| Compound | Space group | Method | Result |
|---|---|---|---|
| PdNiAuIn | Pmmm | rev-vdW-DF2 | lowest optical phonon frequency at Γ (imaginary shown as negative) 85.66 1/cm |
| La₂Cu₂SbP | P6̄m2 | DFT (PBEsol) | lowest optical phonon frequency at Γ (imaginary shown as negative) 26.45 1/cm; phonon-limited in-plane resistivity ρab at 300 K 73.43 μΩ·cm; c-axis resistivity due to electron-phonon scattering at 300 K 213.4 μΩ·cm; electron-phonon coupling strength λ 0.733; mean free path le of conduction electrons at 300 K 1.877 nm |